LaYAlGe (space group Amm2) by r²SCAN → energy above the convex hull 60 meV/atom, cohesive energy per atom 4.62 eV per atom, DOS at the Fermi level 0.53 per eV per atom, γ_bare 4.96 mJ/(mol K²), density 5.22 g/cm3